ordered Rb0.5Na0.5ZnSb (No. 164) was studied in DFT (r2SCAN), where its conventional cell volume (6 atoms) equals 176.7 Å³.

Within HSE06+D3, Na2Li2CaBi2 (No. 166) is found to have a volume of the conventional unit cell (hexagonal axes) of 506.9 Å³ and a number of atoms in the cell of 21.

Within DFT (r2SCAN), Ti17O32 (No. 119) is found to have a unit-cell volume (Z = 2) of 1120 Å³.

Ti2GeO6 (No. 72) was studied in r2SCAN+U, where its cell volume V equals 628.6 Å³ and its number of formula units Z equals 4.

Ag2Te3 (No. 71) was studied in DFT-PBEsol, where its volume of the conventional unit cell equals 276.2 Å³, its number of formula units Z equals 2 and its volume per atom equals 27.62 Å³.

Within DFT-PBEsol, CsCl-type CsI is found to have a unit cell volume (Z = 1) of 91.32 Å³.

Within rVV10, WTe2 (No. 62) is found to have a volume of the unit cell of 324.8 Å³, a number of formula units Z of 4 and a volume per atom of 27.07 Å³.

ZnV2O6 (Amm2) was studied in MACE-MPA-0+D3(BJ) (machine-learned potential), where its cell volume equals 278.1 Å³ and its number of atoms in the cell equals 18.

Nb3W3Mo2 (No. 35) was studied in DFT (LDA), where its cell volume (Z = 2) equals 254.1 Å³ and its volume per atom equals 15.88 Å³.

Within DFT-PBEsol, ordered In0.5Ga0.5As (No. 31) is found to have a cell volume of 207.4 Å³ and a number of atoms in the cell of 8.

CaFeOSe (No. 4) was studied in r2SCAN+rVV10, where its cell volume V (8 atoms) equals 148.2 Å³ and its volume per atom equals 18.52 Å³.

Within DFT (r2SCAN), NbRuCu4 (No. 216) is found to have a unit cell volume of 302.6 Å³ and a number of atoms in the cell of 24.